formula; space group; theory; unit-cell volume (24 atoms) [Å³]
Be8CoIrAl2; P-4m2; DFT (PBEsol); 217.6